r2SCAN+rVV10 predicts that ordered In₀.₅Sc₀.₅N [P4/mmm] has a volume of the unit cell of 48.17 Å³ and a number of atoms in the cell of 4. r2SCAN meta-GGA predicts that YSc2Be2P2 [R-3m] has a cell volume (hexagonal axes) of 364.6 Å³, a number of atoms in the cell of 21 and a volume per atom of 17.36 Å³. GGA-PBEsol predicts that TaRhCoCu [F-43m] has a unit cell volume (Z = 4) of 209.5 Å³. r2SCAN meta-GGA gives Y₂CrPt₃Si₄ [P-4m2] a volume of the conventional unit cell (10 atoms) of 170.6 Å³. HSE06+D3 predicts that LiZnP [F-43m] has a cell volume V (Z = 4) of 177.2 Å³. r2SCAN meta-GGA gives Zr₈Pt₂CuNi [I4/mmm] a unit cell volume (24 atoms) of 468.3 Å³ and a volume per atom of 19.51 Å³. WC predicts that magnesium sulfate [I-4] has a cell volume (Z = 2) of 179.0 Å³. MACE-MPA-0 (machine-learned potential) predicts that RuCuAl [Cmcm] has a volume of the unit cell of 159.2 Å³, a number of atoms in the cell of 12 and a volume per atom of 13.26 Å³.